Calculated properties

Fe2PtCo9 (P4/mmm) by LDA (remark: doubtful; another spin order may be lower) => net moment per formula unit 17.07 μB
Co3Pd (Imm2) by GGA-PBE (remark: another spin order may be lower) => net moment per formula unit 5.58 μB
Ca₂Pd₆Cu₁₁ (R-3m) by r²SCAN => net moment per formula unit 0.00 μB
Li₆TiSi (P4/mmm) by r²SCAN => net moment per formula unit 0.00 μB
AgAlGeTe4 (I-4) by r²SCAN+rVV10 => net moment per formula unit 0.00 μB
rutile NbO₂ by r²SCAN => net moment per formula unit 0.00 μB
CaMg2Rh3O8 (R3m) by r²SCAN => net moment per formula unit 0.00 μB
CrVMoO₇ (P-1) by r²SCAN+U => net moment per formula unit 0.00 μB